Simulation summary

rhombohedral Mg3B2 (R-3m), spin-orbit: if heavy; r²SCAN with the coupling to phonons; Sommerfeld coefficient γ (r2SCAN, SOC-corrected where applicable): 2.88 mJ/(mol K²)
tetragonal ZrTa2Al4 (I4/mmm); Eliashberg theory (on r²SCAN's linear response, with PBEsol's spin-orbit correction); Sommerfeld coefficient γ (r2SCAN, SOC-corrected where applicable): 3.25 mJ/(mol K²); Tc (anisotropic Eliashberg, r2SCAN, any SOC correction included): 0.0 K; λe-ph: 0.14; isotropic Migdal–Eliashberg critical temperature: 0.0 K; r2SCAN λ⟨ω²⟩ with spin-orbit correction where applied: 74 meV²; logarithmic moment ω_log of the Eliashberg spectral function at the r2SCAN level, after any spin-orbit correction: 18.6 meV
hexagonal CaMgB4 (P6/mmm), spin-orbit: if heavy; r²SCAN with the coupling to phonons; Sommerfeld coefficient γ (r2SCAN, SOC-corrected where applicable): 7.21 mJ/(mol K²)
TiTa6W5 (Immm); Eliashberg theory (on r²SCAN's linear response, with PBEsol's spin-orbit correction); Sommerfeld coefficient γ (r2SCAN, SOC-corrected where applicable): 31.16 mJ/(mol K²); Tc (anisotropic Eliashberg, r2SCAN, any SOC correction included): 0.4 K; λe-ph: 0.409; isotropic Eliashberg Tc (r2SCAN, SOC-corrected where applicable): 0.4 K; r2SCAN London penetration depth λL in the clean limit, including any SOC correction: 42 nm; clean-limit coherence length (r2SCAN, with any SOC correction): 1400 nm